Simulation summary

Sc3GaO6 (R-3), Sc vacancy by r²SCAN with HSE06 band edges => (3−/2−) thermodynamic transition level above the valence band edge 2.10 eV, (3−/2−) thermodynamic transition level below the conduction band edge 4.16 eV
monoclinic Zn2TeS (Cm, #8), sulfur-site fluorine, 2a position with (x, y, z) = (0.92, 0, 0.28) by r²SCAN with HSE06 band edges => (−/+) thermodynamic transition level above the valence band edge 1.30 eV, (−/+) thermodynamic transition level below the conduction band edge 0.80 eV
Sn(IO3)4 (P-1), N on O's site, site 2i at 0.21 0.06 0.2 by r²SCAN+rVV10 with HSE06 band edges => (2+/3+) thermodynamic transition level above the valence band edge 1.40 eV, (2+/3+) thermodynamic transition level below the conduction band edge 2.81 eV, acceptor ionization energy (−/0) 1.70 eV, (−/0) thermodynamic transition level below the conduction band edge 2.51 eV
triclinic CsSbH2Cl8 (P-1, #2), antimony-site tungsten by r²SCAN+rVV10 with HSE06 band edges (remark: further charges may be stable) => (0/+) thermodynamic transition level above the valence band edge 1.81 eV, donor ionization energy (0/+) 1.59 eV
tetragonal rutile SnO2, complex formed by tin-site indium and oxygen-site nitrogen by HSE06 => (−/3+) thermodynamic transition level above the valence band edge 1.47 eV, (−/3+) thermodynamic transition level below the conduction band edge 1.37 eV
monoclinic Ca2PtSnO6 (P2_1/c, #14), calcium-site lanthanum by r²SCAN with HSE06 band edges (remark: further charges may be stable) => (0/+) thermodynamic transition level above the valence band edge 2.26 eV, donor ionization energy (0/+) 0.49 eV
monoclinic SrSnV2O8 (C2/c, #15), strontium-site lithium by DD-RSH-CAM => acceptor ionization energy (−/0) 2.43 eV, (−/0) thermodynamic transition level below the conduction band edge 4.46 eV
ilmenite-type CaSnO3, tin-on-calcium antisite defect by HSE06 (remark: further charges may be stable) => (0/2+) thermodynamic transition level above the valence band edge 3.36 eV, (0/2+) thermodynamic transition level below the conduction band edge 1.43 eV
orthorhombic Sr7GeN6 (Pbcn, #60), strontium-site lithium, crystallographic site 8d, x/a = 0.04, y/b = 0.24, z/c = 0.52 by DD-RSH-CAM => acceptor ionization energy (−/0) 0.98 eV, (−/0) thermodynamic transition level below the conduction band edge 1.53 eV
rhombohedral RbZn2(BO3)Cl2 (R32, #155), boron-site beryllium by HSE06 (remark: further charges may be stable) => acceptor ionization energy (−/0) 1.30 eV, (−/0) thermodynamic transition level below the conduction band edge 4.31 eV
tetragonal BaSm2PtO5 (P4/mbm, #127), samarium-site magnesium by HSE06 (remark: further charges may be stable; 4f levels left out) => acceptor ionization energy (−/0) 0.40 eV, (−/0) thermodynamic transition level below the conduction band edge 3.50 eV
tetragonal Rb2K2OI2 (I4/mmm, #139), missing iodine atom by HSE06 => (0/+) thermodynamic transition level above the valence band edge 1.22 eV, donor ionization energy (0/+) 1.22 eV, acceptor ionization energy (−/0) 2.35 eV, (−/0) thermodynamic transition level below the conduction band edge 0.09 eV
a-AlN, aluminum-site iron, site average by r2SCAN (remark: the same calculation in HSE06 failed its lab check in oxides; a learned potential made the glass) => (0/+) thermodynamic transition level above the valence band edge 0.32 eV, acceptor ionization energy (−/0) 1.71 eV, (2−/−) thermodynamic transition level above the valence band edge 2.88 eV
Ca2Ge7O16 (P-4b2), N on O's site, site 8i at 0.07 0.86 0.34 by HSE06 => acceptor ionization energy (−/0) 2.61 eV, (−/0) thermodynamic transition level below the conduction band edge 2.50 eV
t-AlF3, hydrogen interstitial defect by r²SCAN with HSE06 band edges => (−/+) thermodynamic transition level above the valence band edge 6.81 eV, (−/+) thermodynamic transition level below the conduction band edge 3.22 eV
orthorhombic CsErCdTe3 (Cmcm, #63), cadmium-on-erbium antisite defect by DD-RSH-CAM (remark: further charges may be stable; 4f levels left out) => (0/+) thermodynamic transition level above the valence band edge 0.39 eV, donor ionization energy (0/+) 2.16 eV, acceptor ionization energy (−/0) 0.41 eV, (−/0) thermodynamic transition level below the conduction band edge 2.15 eV
2H-WS2 (P6_3/mmc, #194), complex formed by a missing sulfur atom and a hydrogen interstitial defect by HSE06 => (0/+) thermodynamic transition level above the valence band edge 0.26 eV, donor ionization energy (0/+) 1.24 eV, acceptor ionization energy (−/0) 0.93 eV, (−/0) thermodynamic transition level below the conduction band edge 0.57 eV
triclinic Hf7TiO16 (P1, #1), titanium self-interstitial by r²SCAN with HSE06 band edges (remark: further charges may be stable) => (3+/4+) thermodynamic transition level above the valence band edge 2.82 eV, (3+/4+) thermodynamic transition level below the conduction band edge 1.93 eV, (2+/3+) thermodynamic transition level above the valence band edge 3.50 eV
Cd3Se2S (Cc), V on Cd's site, site 4a at 0 0.08 0 by r²SCAN+rVV10 with HSE06 band edges => (0/+) thermodynamic transition level above the valence band edge 1.49 eV, donor ionization energy (0/+) 0.20 eV
Mg3HgO4 (Cmmm), Li on Hg's site by DD-RSH-CAM (remark: further charges may be stable) => acceptor ionization energy (−/0) 0.98 eV, (−/0) thermodynamic transition level below the conduction band edge 2.33 eV
monoclinic HfO2, hafnium–oxygen divacancy by HSE06 (remark: v_Hf–v_O(-4) may not be converged; v_Hf–v_O(-5) may not be converged; at or just beyond a band edge in HSE06) => (5−/4−) thermodynamic transition level above the valence band edge 5.90 eV, (5−/4−) thermodynamic transition level below the conduction band edge -0.21 eV
rhombohedral TeSe2 (R-3m, #166), tellurium self-interstitial by r²SCAN+rVV10 with HSE06 band edges (remark: further charges may be stable) => (0/+) thermodynamic transition level above the valence band edge 0.41 eV, donor ionization energy (0/+) 0.00 eV
rhombohedral CdAlSbTe (R3m, #160), aluminum-site chromium by HSE06 => acceptor ionization energy (−/0) 0.62 eV, (−/0) thermodynamic transition level below the conduction band edge 1.16 eV, (2−/−) thermodynamic transition level above the valence band edge 1.61 eV, (2−/−) thermodynamic transition level below the conduction band edge 0.17 eV
stannite Ag2CdGeSe4 (I-42m), Sb on Ge's site by r²SCAN+rVV10 with HSE06 band edges => (0/+) thermodynamic transition level above the valence band edge 0.67 eV, donor ionization energy (0/+) 0.20 eV